## monoclinic CdZnSi2As4 (C2)
HSE results
volume of the conventional unit cell: 364.2 Å³
number of formula units Z: 2

## tetragonal magnesium cadmium zinc telluride (Mg2CdZn2Te5) (I-4m2)
PET-MAD-S 1.6 (machine-learned potential) results
conventional cell volume: 636.2 Å³
number of formula units Z: 2